Simulation summary

1. Ca6Sn2ON [Fm-3m]: DFT (r2SCAN) (1/ρ)(dρ/dT) at 300 K 0.37 % per K, resistivity ρ at T = 77 K 5.7 uOhm cm, lowest 8 nm nanowire resistivity among the three axes at 300 K 59 uOhm cm, current-weighted electron mean free path at 300 K 9.0 nm, Drude scattering time τ at 300 K 16 fs, electronic thermal conductivity from the Wiedemann–Franz law at 300 K 20 W/(m·K)